DFT results

According to hybrid DFT (HSE06), cubic NiHfF6 (Fm-3m) (remark: the magnetic order is undecided) has a largest atom-resolved magnetic moment of 1.78 Bohr magnetons and a magnetization of 0.00 T.
At the r2SCAN+rVV10 level, monoclinic AuCrSnTe5 (Pm) shows a largest atom-resolved magnetic moment of 3.14 Bohr magnetons, a magnetization of 0.00 T, a magnitude of the spin polarization at the Fermi level of 0.00 % and a ferromagnetic stabilization energy relative to the lowest competing magnetic order of -41 meV per magnetic atom.